Calculated properties

Calculations on Pt₂Si (112) on top of InSb (110) with r2SCAN+rVV10 yield a shortest distance across of 2.63 Å and an interface dipole of 1.13 eV.
Calculations on NbAs (001) on top of MoP₂ (010) with r2SCAN+rVV10 yield a shortest distance across of 2.41 Å.
With r2SCAN+rVV10, we obtain for Au (110) on top of NiFe₂O₄ (100) [spinel (110)] a shortest distance across of 2.20 Å and an interface dipole of -0.317 eV.
Calculations on cubic TaN (100) on top of K₂UO₄ (001) with r2SCAN+rVV10 yield a shortest distance across of 1.97 Å and an interface dipole of 1.05 eV.
With r2SCAN+rVV10, we obtain for Cu (100) on top of LuN (100) a shortest distance across of 2.09 Å and an interface dipole of 1.70 eV.
With r2SCAN+rVV10, we obtain for P4/mmm TaRu(101) on P42/m PdS(001) a shortest distance across of 2.29 Å and an interface dipole of -0.48 eV.
With r2SCAN+rVV10, we obtain for CoSn₂ (110) on top of rhombohedral LaAlO₃ (101̄1) a shortest distance across of 2.10 Å and an interface dipole of 1.35 eV.
With r2SCAN+rVV10, we obtain for Ti₅Si₃ (101̄0) on top of InGaAs₂ (100) [zincblende (110)] a shortest distance across of 2.52 Å and an interface dipole of -0.51 eV.
With r2SCAN+rVV10, we obtain for LaGa₂ (101̄2) on top of RuAs₂ (101) a shortest distance across of 2.48 Å and an interface dipole of -1.93 eV.
Calculations on Cu₃NbS₄ (110) on top of Ba₃W₂O₉ (112̄3) with r2SCAN+rVV10 yield a shortest distance across of 1.88 Å.
With r2SCAN+rVV10, we obtain for Si₃Ge (110) [diamond structure (100)] on top of BiI₃ (0001) a shortest distance across of 2.53 Å and an interface dipole of -0.24 eV.
With r2SCAN+rVV10, we obtain for Lu (101̄0) on top of GeS (100) a shortest distance across of 2.49 Å and an interface dipole of -0.72 eV.
With r2SCAN+rVV10, we obtain for CuAl₂ (211) on top of RbCaF₃ (110) a shortest distance across of 1.78 Å and an interface dipole of 1.34 eV.
Calculations on P42/mnm RuO2(100) on P63/mmc Sc2O2S(0001) with r2SCAN+rVV10 yield a shortest distance across of 1.96 Å and an interface dipole of 0.87 eV.
Calculations on YbPd (111) on top of rhombohedral Al₂O₃ (0001) with r2SCAN+rVV10 yield a shortest distance across of 2.40 Å and an interface dipole of -0.477 eV.
Calculations on SiC₂N₄ (100) on top of Cs₂HgO₂ (001) with r2SCAN+rVV10 yield a shortest distance across of 3.08 Å.
With r2SCAN+rVV10, we obtain for SrHg (110) on top of hexagonal GaN (112̄0) a shortest distance across of 2.51 Å and an interface dipole of -1.47 eV.
With r2SCAN+rVV10, we obtain for NbC (100) on top of B₄C (010) a shortest distance across of 1.57 Å.
With r2SCAN+rVV10, we obtain for Nb₄AlC₃ (0001) on top of RuGa₂ (001) a shortest distance across of 2.59 Å and an interface dipole of 0.142 eV.
Calculations on ZrB₁₂ (110) on top of Ga₇Te₁₀ (011̄2) with r2SCAN+rVV10 yield a shortest distance across of 2.06 Å and an interface dipole of 0.09 eV.
With r2SCAN+rVV10, we obtain for Zr₂Ni (110) on top of cubic CdSe (100) a shortest distance across of 2.65 Å and an interface dipole of -1.27 eV.
Calculations on MgAg (110) on top of cubic ZnS (110) with r2SCAN+rVV10 yield a shortest distance across of 2.52 Å and an interface dipole of -0.455 eV.
With r2SCAN+rVV10, we obtain for P3221 SiO2(10-10) on R-3c NdAlO3(10-14) a shortest distance across of 1.59 Å.
Calculations on P-6m2 MoP(0001) on I-42d CuInS2(101) with r2SCAN+rVV10 yield a shortest distance across of 2.40 Å and an interface dipole of -0.97 eV.